DFT results

formula & symmetry & system & theory & remark & calculated band gap [eV] & observed \\
\hline
Bi2MgMnSe4Br2 & C2/m & - & HSE & - & 1.99 & - \\
ZnGeSe3 & P2221 & - & r²SCAN & - & 1.82 & - \\
double perovskite La₂NiRuO₆ & - & - & r²SCAN & - & 0.22 & - \\
CsK₅O₂I₂ & No. 65 & - & r²SCAN+rVV10 & - & 1.25 & - \\
CuGeAsSe & No. 160 & - & revTPSS & - & 0.00 & - \\
Ti2Si2CrC5 & P3m1 & - & HSE & - & 0.93 & - \\
MgSc₂GeO₆ & No. 148 & - & GW (G0W0 from HSE06) & - & 7.81 & - \\
scandium aluminum nitride ScAl₃N₄ & No. 8 & - & DD-r²SCANH & - & 5.81 & - \\
barium oxide BaO₂ & No. 64 & - & HSE & - & 4.39 & - \\
Rb2KNpF8 & I-4m2 & - & HSE & - & 3.38 & - \\
CeEuPt2Ge4 & Amm2 & - & r²SCAN & - & 0.00 & - \\
CdIn₄Sb₄S & No. 160 & - & HSE & without spin-orbit coupling & 0.29 & - \\
lithium magnesium bromide Li₂MgBr₄ & No. 69 & - & DD-r²SCANH with spin-orbit coupling & - & 6.65 & - \\
eight-layer shifted hexagonal perovskite Ba₈CoNb₆O₂₄ & - & - & r²SCAN+U & - & 2.56 & - \\
Ag₂GeS₂Te (1 0 0) & No. 44 & 6.2 Å film & GGA-PBEsol & - & 0.47 & - \\
gallium aluminum phosphide GaAl₃P₄ & No. 156 & - & HSE & - & 2.44 & - \\
barium rhodium antimonide BaRhSb & No. 14 & - & HSE & - & 0.00 & - \\
scandium strontium tin oxide Sc₂SrSnO₆ & No. 146 & on the lattice of Sc2CaSnO6 & HSE & - & 5.08 & - \\
LaMnRuP2 & I-4m2 & - & PBEsol+DMFT & - & 0.00 & - \\
Pb2FeRuO6 & C2/m & - & HSE & - & 1.56 & - \\
La₂Zn₂BN₃ & No. 59 & - & r²SCAN & - & 0.00 & - \\
NbSnS₂Se₂ & No. 164 & - & r²SCAN & - & 0.00 & - \\
rubidium niobium vanadium chloride Rb₂Nb₆VCl₁₈ & No. 148 & - & HSE & - & 1.55 & - \\
Ca2S & R-3m & - & HSE & - & 0.00 & - \\
silver selenide Ag₂Se & No. 19 & - & r²SCAN & - & 0.00 & band gap 0.07 eV (approximate) \\
CaCu2GeSe4 & I-42m & (100) surface, 6.1 Å film & HSE12s & - & 1.99 & - \\
B₄P₂AsSb & No. 115 & -4.5% uniaxial strain along [001], other dimensions held & TM & - & 0.31 & - \\
intermetallic Co₃Ag₂Sn & No. 12 & - & GGA-PBEsol & - & 0.00 & - \\
SnSi₂Ge₄C & No. 6 & - & HSE & - & 0.00 & - \\
MoNi3P2 & Pmc21 & - & HSE & - & 0.00 & - \\
NaHClBr & No. 8 & +0.75% biaxial strain in the (100) plane & LDA & - & 4.18 & - \\
Zr₂Cu₂GeSiAs₂ & No. 115 & - & LDA & - & 0.00 & - \\